Simulation summary

r²SCAN + spin-orbit coupling predicts that p-type transport in zinc-blende BP has a S (900 K, doping 1e+18 cm⁻³) of 658 μV/K, a S (900 K, doping 1e+19 cm⁻³) of 461 μV/K, a S (900 K, doping 1e+20 cm⁻³) of 267 μV/K and a S (900 K, doping 1e+21 cm⁻³) of 101 μV/K.
r²SCAN + spin-orbit coupling predicts that conduction electrons in triclinic C20H12FeN8Pd (space group P-1) (remark: The undoped crystal's own electrons and holes change the coefficient by 10 μV/K or more up to 10¹⁸ per cm³ at 900 K, and the second set's often at heavier doping and lower temperature too. Those values hang on the gap, and on giving electrons and holes the same relaxation time. r2SCAN usually makes a gap too narrow; The electrons are so heavy that they may hop rather than move in bands, which the calculation assumes) has a S (900 K, doping 1e+18 cm⁻³) of -715 μV/K, a S (900 K, doping 1e+19 cm⁻³) of -551 μV/K, a S (900 K, doping 1e+20 cm⁻³) of -351 μV/K and a S (900 K, doping 1e+21 cm⁻³) of -142 μV/K.
HSE06 + spin-orbit coupling predicts that holes in Sr3ZnPtO6 (space group R-3c) has a S (900 K, doping 1e+18 cm⁻³) of 781 μV/K, a S (900 K, doping 1e+19 cm⁻³) of 583 μV/K, a S (900 K, doping 1e+20 cm⁻³) of 384 μV/K and a S (900 K, doping 1e+21 cm⁻³) of 180 μV/K.
r²SCAN + spin-orbit coupling gives p-type transport in orthorhombic ZnCdS2 (space group Pna21) a S (900 K, doping 1e+18 cm⁻³) of 734 μV/K, a S (900 K, doping 1e+19 cm⁻³) of 536 μV/K, a S (900 K, doping 1e+20 cm⁻³) of 340 μV/K and a S (900 K, doping 1e+21 cm⁻³) of 156 μV/K.
r²SCAN + spin-orbit coupling predicts that holes in Bi6GeTe10 (space group R-3m) (remark: The undoped crystal's own electrons and holes change the coefficient by 10 μV/K or more up to 10¹⁹ per cm³ at 300 K, up to 10²⁰ at 600 K and up to 10²⁰ at 900 K, and the second set's often at heavier doping and lower temperature too. Those values, of which some even have their sign reversed, hang on the gap, and on giving electrons and holes the same relaxation time. r2SCAN usually makes a gap too narrow. HSE06 gives these bands a gap of 0.02 eV) has a S (900 K, doping 1e+18 cm⁻³) of -18 μV/K and a S (900 K, doping 1e+20 cm⁻³) of 117 μV/K.
HSE06 + spin-orbit coupling predicts that conduction electrons in monoclinic NbSe2Br2 (space group C2/m) has a S (900 K, doping 1e+18 cm⁻³) of -758 μV/K, a S (900 K, doping 1e+19 cm⁻³) of -560 μV/K, a S (900 K, doping 1e+20 cm⁻³) of -361 μV/K and a S (900 K, doping 1e+21 cm⁻³) of -158 μV/K.
r²SCAN + spin-orbit coupling predicts that electrons in Cu2ZnGeSe2S2 (space group Fmm2) (remark: The undoped crystal's own electrons and holes change the coefficient by 10 μV/K or more up to 10¹⁸ per cm³ at 600 K and up to 10¹⁹ at 900 K, and the second set's often at heavier doping and lower temperature too. Those values hang on the gap, and on giving electrons and holes the same relaxation time. r2SCAN usually makes a gap too narrow. HSE06 gives these bands a gap of 1.13 eV) has a S (900 K, doping 1e+18 cm⁻³) of -167 μV/K, a S (900 K, doping 1e+19 cm⁻³) of -257 μV/K, a S (900 K, doping 1e+20 cm⁻³) of -170 μV/K and a S (900 K, doping 1e+21 cm⁻³) of -75 μV/K.
r²SCAN + spin-orbit coupling predicts that holes in ZnAl2Se4 (space group Fd-3m) has a S (900 K, doping 1e+18 cm⁻³) of 764 μV/K, a S (900 K, doping 1e+19 cm⁻³) of 565 μV/K, a S (900 K, doping 1e+20 cm⁻³) of 367 μV/K and a S (900 K, doping 1e+21 cm⁻³) of 169 μV/K.